Calculated properties

When NaRb2TlF6 [R-3] is calculated with DFT (r2SCAN), the volume of the conventional unit cell (hexagonal axes, Z = 3) is 510.1 Å³.

We ran DFT-PBEsol on Fe2As2O7 [C2/m] and found that its volume of the conventional unit cell (Z = 2) is 262.5 Å³.

When Cd4SnSe5 [R-3m] is calculated with DFT (LDA), the unit cell volume (hexagonal axes, 30 atoms) is 676.7 Å³ and the volume per atom is 22.56 Å³.

When MnCo5Al2 [P4/mmm] is calculated with DFT (r2SCAN), the volume of the conventional unit cell (8 atoms) is 91.52 Å³.

When TaIrTe4 [Pmn21] is calculated with PBE+D3(BJ), the conventional cell volume is 606.0 Å³ and the number of atoms in the cell is 24.

We ran DFT-PBEsol on ilmenite KSbO3 and found that its unit cell volume (hexagonal axes) is 464.1 Å³, its number of formula units Z is 6 and its volume per atom is 15.47 Å³.

We ran DFT (r2SCAN) on Ag6Cu6Sb4SeS12 [I-43m] and found that its volume of the conventional unit cell (58 atoms) is 1236 Å³.

When GaBiSe [R-3m] is calculated with rev-vdW-DF2, the cell volume V (hexagonal axes, 18 atoms) is 468.2 Å³.

When Cd4Se3Te [Amm2] is calculated with PET-OMat-S (machine-learned potential), the conventional cell volume (16 atoms) is 503.4 Å³ and the volume per atom is 31.46 Å³.

When W8Al3C [P422] is calculated with DFT (r2SCAN), the conventional cell volume is 172.5 Å³ and the number of formula units Z is 1.

We ran MACE-MPA-0 (machine-learned potential) on Nb5Mo [Cmmm] and found that its unit-cell volume (12 atoms) is 212.4 Å³ and its volume per atom is 17.70 Å³.

We ran PET-OMat-S (machine-learned potential) on Ti3AlN [P4/mbm] and found that its volume of the conventional unit cell is 140.6 Å³, its number of formula units Z is 2 and its volume per atom is 14.06 Å³.

We ran rigid-ion Morse (force field) on GeSi2O6 [C222] and found that its cell volume V (Z = 2) is 268.0 Å³ and its volume per atom is 14.89 Å³.

When Mg5STe4 [I-4m2] is calculated with DFT (r2SCAN), the cell volume (20 atoms) is 622.1 Å³.

We ran r²SCAN+D3(BJ) on AsP5Te6 [Cm] and found that its unit-cell volume is 583.6 Å³ and its number of atoms in the cell is 24.

When BaMgPO4F [C2/c] is calculated with DFT-PBEsol, the unit cell volume is 423.3 Å³ and the number of atoms in the cell is 32.

When purple plague (AuAl2) is calculated with HSEsol+SOC, the unit cell volume (12 atoms) is 212.4 Å³ and the volume per atom is 17.70 Å³.

When CdB [R-3m] is calculated with rev-vdW-DF2 (remark: doubtful: it relaxed to a cell whose proportions differ from the given one's by over 8%), the unit cell volume (hexagonal axes) is 170.0 Å³ and the number of formula units Z is 6.

We ran DFT-PBEsol on HfWS4 [P21] and found that its volume of the unit cell is 207.3 Å³ and its number of formula units Z is 2.

When Zr2TiZnN [P4/mmm] is calculated with DFT (r2SCAN), the cell volume V is 81.15 Å³ and the number of formula units Z is 1.

When fergusonite LaNbO4 [C2/c] is calculated with DFT-PBEsol, the unit cell volume (24 atoms) is 325.8 Å³.

We ran DFT (r2SCAN) on V2B5 [P6/mmm] and found that its unit-cell volume (Z = 2) is 107.2 Å³.

When Ru3Sn [Pm-3n] is calculated with DFT (r2SCAN), the unit cell volume is 125.9 Å³ and the number of atoms in the cell is 8.

When Sn3Ge2Si3 [Cm] is calculated with DFT-PBEsol, the cell volume V is 413.3 Å³ and the number of formula units Z is 2.